First-principles data

Calculations on YPd3Ge2 [C2/m] with r²SCAN yield an Y 4d projected DOS at the Fermi level (states/eV per Y atom) of 0.61, a Pd 4d projected DOS at the Fermi level (states/eV per Pd atom) of 0.30, a Ge 4s projected DOS at the Fermi level (states/eV per Ge atom) of 0.034 and a Ge 4p projected DOS at the Fermi level (states/eV per Ge atom) of 0.47.
With r²SCAN, we obtain for As3Ni4SnSr2 [P-4m2, No. 115] a Sr 4d projected DOS at the Fermi level (states/eV per Sr atom) of 0.35, a Ni 3d projected DOS at the Fermi level (states/eV per Ni atom) of 0.75, a Sn 5s projected DOS at the Fermi level (states/eV per Sn atom) of 0.082, a Sn 5p projected DOS at the Fermi level (states/eV per Sn atom) of 0.31, an As 4s projected DOS at the Fermi level (states/eV per As atom) of 0.042 and an As 4p projected DOS at the Fermi level (states/eV per As atom) of 0.42.